Ca3Y2LuRh6 (No. 65) by r²SCAN => mean distance from Lu to its 8 nearest neighbours 2.865 Å